Computed values

According to r2SCAN, La2Pt3GaGe4 (P-4m2) has a mean atoms-in-molecules (AIM) charge on La of 1.62 e, a mean atoms-in-molecules (AIM) charge on Pt of -1.24 e, a mean atoms-in-molecules (AIM) charge on Ga of 0.11 e and a mean atoms-in-molecules (AIM) charge on Ge of 0.09 e.